Simulation summary

crystal	symmetry	functional	remark	total spin moment [μB/formula unit]
orthorhombic FeCoPtNi	Pmmm	PW91	-	5.75
hexagonal PdIr3Co12	P-6m2	GGA-PBEsol	another spin order may be lower	19.94